Calculated properties

| Crystal | Symmetry | System | Theory | Result |
|---|---|---|---|---|
| CO2 | P43212 | - | GGA-PBEsol | lowest q = 0 optical phonon frequency ν_opt (minus sign if imaginary) 159.3 cm-1; mean clamped-ion dielectric constant 3.309 |
| Ga8As7P | P3m1, trigonal | (0001) in-plane biaxial strain of -2.4% | r²SCAN | lowest q = 0 optical phonon frequency ν_opt (minus sign if imaginary) 32.09 cm-1 |
| AlCoRhTi | P4mm, tetragonal | - | GGA-PBEsol | lowest q = 0 optical phonon frequency ν_opt (minus sign if imaginary) 163.0 cm-1 |
| In2CuAg | P-3m1, trigonal | - | GGA-PBEsol | lowest q = 0 optical phonon frequency ν_opt (minus sign if imaginary) 102.4 cm-1; ab-plane electron-phonon resistivity at 300 K 7.450 uOhm cm; phonon resistivity ρph parallel to c at T = 300 K 10.88 uOhm cm; electron-phonon interaction constant lambda 0.534; conduction-electron mean free path at 300 K 10.44 nm |
| PdCd | P-6m2, hexagonal | - | GGA-PBE | lowest q = 0 optical phonon frequency ν_opt (minus sign if imaginary) 96.37 cm-1 |
| germanium carbide | P3m1, trigonal | -4.5% biaxial (0001) strain at constant perpendicular cell length | r²SCAN | lowest q = 0 optical phonon frequency ν_opt (minus sign if imaginary) 106.3 cm-1 |
| CuCd | P4/mmm | - | GGA-PBEsol | lowest q = 0 optical phonon frequency ν_opt (minus sign if imaginary) 164.0 cm-1 |
| half-Heusler GaLiSi | - | - | GGA-PBEsol | lowest q = 0 optical phonon frequency ν_opt (minus sign if imaginary) 282.0 cm-1 |